formula  space group  method  remark  result
monoclinic ScTe2  C2/m, monoclinic  DFT (r2SCAN)  -  unit cell volume 330.2 Å³; number of atoms in the cell 12
rhombohedral Na2HSI  R3m, rhombohedral  HSE06+D3  -  unit cell volume (hexagonal axes, 15 atoms) 325.7 Å³
triclinic SrAg15CuCd7Ge8Se32  P1, triclinic  HSEsol  -  unit cell volume (64 atoms) 1642 Å³
tetragonal CsNiCuP2  I-4m2, tetragonal  DFT (r2SCAN)  -  unit cell volume (10 atoms) 215.8 Å³
Ca5(BO3)3F  Cm  DFT (PBE)  -  unit cell volume 465.5 Å³; number of formula units Z 2
cubic TiAg  Pm-3m, cubic  PET-OMat-S (machine-learned potential)  -  unit cell volume 35.42 Å³; number of atoms in the cell 2
orthorhombic CsHgScSe3  Cmcm, orthorhombic  r²SCAN+rVV10  -  unit cell volume 697.4 Å³; number of atoms in the cell 24; volume per atom 29.06 Å³
Tl2Te3  Cc  DFT (PBE)  -  unit cell volume (20 atoms) 744.0 Å³
PbMgSe2  Pmn21  DFT (LDA)  -  unit cell volume (8 atoms) 191.4 Å³
tetragonal Li2SrSnS4  I-42m, tetragonal  PET-OMat-S (machine-learned potential)  -  unit cell volume 364.1 Å³; number of formula units Z 2; volume per atom 22.75 Å³
trigonal InAl5N5P  P3m1, trigonal  DFT (PBE)  -  unit cell volume 156.3 Å³; number of formula units Z 1
cubic SnOS  P2_13, cubic  DFT (PBE)  doubtful  unit cell volume 195.8 Å³; number of atoms in the cell 12
Ag6STeI2  C2  PET-MAD-S 1.6 (machine-learned potential)  -  unit cell volume (20 atoms) 521.6 Å³
MoCrB2  I41md  DFT (r2SCAN)  -  unit cell volume 150.6 Å³; number of atoms in the cell 16
MgCdZn3Se5  R3m  SG4  -  unit cell volume (hexagonal axes, 30 atoms) 725.7 Å³
tetragonal PbZn6In8Se20  I-4, tetragonal  DFT (r2SCAN)  -  unit cell volume (Z = 2) 1908 Å³
orthorhombic KVO3  Pbcm, orthorhombic  r²SCAN0  -  unit cell volume 309.8 Å³; number of formula units Z 4
khatyrkite (Al2Cu)  -  optB86b-vdW  -  unit cell volume (12 atoms) 177.0 Å³; volume per atom 14.75 Å³
orthorhombic Mg2Zn2TeSe3  Fmm2, orthorhombic  HSEsol  -  unit cell volume 817.6 Å³; number of formula units Z 4
rock-salt CsCl  Fm-3m  DFT (PBEsol)  -  unit cell volume 327.0 Å³; number of atoms in the cell 8
triclinic Cs2TiSnW2O8(AsO4)2  P1, triclinic  DFT (r2SCAN)  -  unit cell volume 434.9 Å³; number of formula units Z 1
monoclinic SnGe2SeTe2  Cm, monoclinic  HISS  -  unit cell volume (Z = 2) 336.5 Å³; volume per atom 28.04 Å³
tetragonal Mg3Se2Te  I-4m2, tetragonal  SCAN  -  unit cell volume (12 atoms) 341.7 Å³
CaYRh2  P4/mmm  DFT (LDA)  -  unit cell volume (Z = 1) 74.91 Å³